According to DFT-r2SCAN, Al3MoZr2 in P63/mmc has a unit cell volume of 215.4 Å³ and a number of atoms in the cell of 12. According to r²SCAN+U, montroseite vanadium oxyhydroxide has a unit cell volume (16 atoms) of 140.6 Å³ and a volume per atom of 8.790 Å³.